Simulation summary

formula  symmetry  theory  result
Ba2MnSe3  Pnma  r2SCAN+rVV10  rms vibrational amplitude of barium along a single axis at T = 298 K 0.104 Å; rms vibrational amplitude of manganese along a single axis at T = 298 K 0.105 Å; rms vibrational amplitude of selenium along a single axis at T = 298 K 0.104 Å
wurtzite InSb  -  r2SCAN+rVV10  rms vibrational amplitude of indium along a single axis at T = 298 K 0.127 Å; rms vibrational amplitude of antimony along a single axis at T = 298 K 0.117 Å
BaMn(CO$_{3}$)F$_{2}$  #176  r2SCAN+U  rms vibrational amplitude of barium along a single axis at T = 298 K 0.101 Å; rms vibrational amplitude of manganese along a single axis at T = 298 K 0.102 Å; rms vibrational amplitude of carbon along a single axis at T = 298 K 0.091 Å; rms vibrational amplitude of oxygen along a single axis at T = 298 K 0.113 Å; rms vibrational amplitude of fluorine along a single axis at T = 298 K 0.129 Å
CaTi2O4  Cmcm  r2SCAN+U  rms vibrational amplitude of calcium along a single axis at T = 298 K 0.072 Å; rms vibrational amplitude of titanium along a single axis at T = 298 K 0.060 Å; rms vibrational amplitude of oxygen along a single axis at T = 298 K 0.071 Å
Pb$_{3}$(IO$_{3}$)$_{2}$Cl$_{4}$  #15  r²SCAN  rms vibrational amplitude of lead along a single axis at T = 298 K 0.147 Å; rms vibrational amplitude of iodine along a single axis at T = 298 K 0.110 Å; rms vibrational amplitude of chlorine along a single axis at T = 298 K 0.147 Å; rms vibrational amplitude of oxygen along a single axis at T = 298 K 0.140 Å
Bi$_{2}$CoSnO$_{6}$  #14  r2SCAN+U  rms vibrational amplitude of bismuth along a single axis at T = 298 K 0.088 Å; rms vibrational amplitude of cobalt along a single axis at T = 298 K 0.077 Å; rms vibrational amplitude of tin along a single axis at T = 298 K 0.064 Å; rms vibrational amplitude of oxygen along a single axis at T = 298 K 0.097 Å
LaPdAs  #194  r²SCAN  rms vibrational amplitude of lanthanum along a single axis at T = 298 K 0.087 Å; rms vibrational amplitude of palladium along a single axis at T = 298 K 0.100 Å; rms vibrational amplitude of arsenic along a single axis at T = 298 K 0.095 Å
Ca$_{4}$TiN$_{4}$  #2  r²SCAN  rms vibrational amplitude of calcium along a single axis at T = 298 K 0.084 Å; rms vibrational amplitude of titanium along a single axis at T = 298 K 0.063 Å; rms vibrational amplitude of nitrogen along a single axis at T = 298 K 0.086 Å
CrSbO$_{4}$  #65  r2SCAN+U  rms vibrational amplitude of chromium along a single axis at T = 298 K 0.052 Å; rms vibrational amplitude of antimony along a single axis at T = 298 K 0.049 Å; rms vibrational amplitude of oxygen along a single axis at T = 298 K 0.069 Å
CaMn$_{3}$O(PO$_{4}$)$_{3}$  #11  r2SCAN+U  rms vibrational amplitude of calcium along a single axis at T = 298 K 0.105 Å; rms vibrational amplitude of manganese along a single axis at T = 298 K 0.089 Å; rms vibrational amplitude of phosphorus along a single axis at T = 298 K 0.080 Å; rms vibrational amplitude of oxygen along a single axis at T = 298 K 0.105 Å
Mg$_{2}$HgS$_{3}$  #43  r²SCAN  rms vibrational amplitude of magnesium along a single axis at T = 298 K 0.122 Å; rms vibrational amplitude of mercury along a single axis at T = 298 K 0.158 Å; rms vibrational amplitude of sulfur along a single axis at T = 298 K 0.117 Å
rhombohedral Ni$_{3}$Se$_{2}$  #155  r²SCAN  rms vibrational amplitude of nickel along a single axis at T = 298 K 0.078 Å; rms vibrational amplitude of selenium along a single axis at T = 298 K 0.073 Å
NaSrP3O9  P-1  r²SCAN  rms vibrational amplitude of sodium along a single axis at T = 298 K 0.127 Å; rms vibrational amplitude of strontium along a single axis at T = 298 K 0.090 Å; rms vibrational amplitude of phosphorus along a single axis at T = 298 K 0.082 Å; rms vibrational amplitude of oxygen along a single axis at T = 298 K 0.110 Å
Sc2Ir  Fd-3m  r²SCAN  rms vibrational amplitude of scandium along a single axis at T = 298 K 0.090 Å; rms vibrational amplitude of iridium along a single axis at T = 298 K 0.094 Å
PbDyCuSe$_{3}$  #62  r²SCAN  rms vibrational amplitude of lead along a single axis at T = 298 K 0.176 Å; rms vibrational amplitude of dysprosium along a single axis at T = 298 K 0.097 Å; rms vibrational amplitude of copper along a single axis at T = 298 K 0.130 Å; rms vibrational amplitude of selenium along a single axis at T = 298 K 0.100 Å